We ran PET-OMat-S (machine-learned potential) on CrMo (Fd-3m) and found that its mean atomic volume is 13.8 Å³ per atom.

We ran r2SCAN+rVV10 on HgIn4I2Cl2 (C2/m) and found that its electron effective mass is 0.42 m₀.

When HgPt<sub>5</sub>P (P4/mmm) is calculated with PBEsol+SOC, the plasma energy ħω_p is 3.8 eV, the rms Fermi velocity is 0.43 ×10⁶ m/s, the logarithmic average phonon frequency ω<sub>log</sub> is 10 meV, the ħω̄_2 is 15 meV, the electron-phonon coupling constant λ times mean square phonon energy is 62 meV² and the phonon energy at 50% of the integrated e-ph coupling strength λ is 10 meV.

When Cs2SCl4Br2 (I4/mmm) is calculated with r2SCAN, the average ε<sub>∞</sub> is 3.564, the directionally averaged long-wavelength refractive index is 1.888 and the linear birefringence (e-ray index minus o-ray index) is 0.116.